Computed values

Compound & Space group & Case & Theory & Remark & Result \\
\hline
La$_2$RuAuN & P4/mmm & - & r²SCAN & - & absorption of a small sphere in water (400 to 700 nm) 25 μm²/μm³; absorption of a small sphere in water (700 to 1350 nm) 5.2 μm²/μm³ \\
Ca$_2$Au$_3$As & Fmmm & - & r²SCAN & - & plasma frequency 3.46 eV; rms Fermi velocity 5.68 ×10⁵ m/s; resistivity times mean free path 26.9 ×10⁻¹⁶ Ω m²; lowest plasma frequency 1.28 eV; highest plasma frequency 4.26 eV; resistivity times mean free path along best axis 17.2 ×10⁻¹⁶ Ω m² \\
Rb7Au5O2 & Immm & (001) surface, ending in Au over 2 Rb, from the bulk band edges & HSE & - & surface electron affinity 2.33 eV \\
CaLa2Co9 & R-3m & - & r²SCAN & - & plasma frequency 2.97 eV; rms Fermi velocity 2.77 ×10⁵ m/s; resistivity times mean free path 18.0 ×10⁻¹⁶ Ω m²; lowest plasma frequency 2.63 eV; highest plasma frequency 3.13 eV; resistivity times mean free path along best axis 14.9 ×10⁻¹⁶ Ω m² \\
ordered Ba$_{0.5}$Ca$_{0.5}$Ag & P4/mmm & - & r²SCAN & - & quadrupole coupling size (Ca) 2.66 MHz; highest NQR line (Ca) 0.569 MHz; field gradient Vzz (Ag) -1.68 ×10²¹ V/m²; field gradient's asymmetry (Ag) 0.00 \\
Ag$_5$VS$_4$F$_2$ & Amm2 & - & r²SCAN with spin–orbit coupling & The undoped crystal's own electrons and holes change the coefficient by 10 μV/K or more up to 10¹⁹ per cm³ at 600 K and up to 10²⁰ at 900 K, and the second set's often at heavier doping and lower temperature too. Those values hang on the gap, and on giving electrons and holes the same relaxation time. r2SCAN usually makes a gap too narrow. HSE06 gives these bands a gap of 1.10 eV & undoped Seebeck coefficient (a, 300 K) 295 μV/K; undoped Seebeck coefficient (a, 600 K) 122 μV/K; undoped Seebeck coefficient (a, 900 K) 74 μV/K; undoped Seebeck coefficient (b, 300 K) -10 μV/K; undoped Seebeck coefficient (b, 600 K) 18 μV/K; undoped Seebeck coefficient (b, 900 K) -3 μV/K \\
SrPd$_6$Si$_6$ & Ibam & - & r²SCAN & - & resistivity times mean free path along worst axis 31.6 ×10⁻¹⁶ Ω m² \\
D0c Pt$_3$Al & - & Al-site Mn ($\mathrm{Mn_{Al}}$), 1 of 8 replaced & PBEsol+DMFT & - & largest lasting moment of a d shell in the paramagnet 4.120 μB; largest instantaneous moment of a d shell 4.207 μB \\
Li$_2$EuGeSeS$_3$ & Cm & - & r²SCAN & - & energy above hull 4 meV/atom; cohesive energy 3.95 eV/atom; density 4.02 g/cm³ \\
Ba$_2$AuAs & R3m & - & GGA-PBEsol & - & volume 36.3 Å³/atom \\
LiCaBN$_2$ & I$\bar{4}$m2 & - & HSE & - & density 1.761 g/cm³; mean distance to the nearest neighbour 1.726 Å; lattice constant a 4.248 Å; lattice constant c 8.968 Å; mean distance from the Li site to its 4 nearest neighbours 2.309 Å \\
Np2Sb & P63/mmc & - & r²SCAN & - & mean interband ε2 from 800 to 2500 nm 40 \\
V2Ag3 & I4/mmm & - & PBEsol+SOC & - & density of states within about 0.2 eV of the Fermi level 1.169 states/eV per atom \\
hexagonal Hf(0001)/rhombohedral ZnSnF$_6$(01$\bar{1}$2) interface & - & - & r²SCAN+rVV10 with HSE06 band edges & this method failed a lab check: a barrier's change between two metals on one substrate & electron barrier 0.20 eV; hole barrier 6.13 eV \\
TiAlCu$_3$ & R$\bar{3}$m & ordered, space group R$\bar{3}$m, 57% unlike pairs & r²SCAN & - & density 6.702 g/cm³; mean distance to the nearest neighbour 2.469 Å; lattice constant a 4.193 Å; lattice constant c 25.92 Å \\
Nb$_4$Ir$_4$Ga$_2$BiSb & I$\bar{4}$ & - & MACE-MPA-0 (machine-learned potential) & without LO-TO splitting & highest zone-center phonon 205 cm-1 \\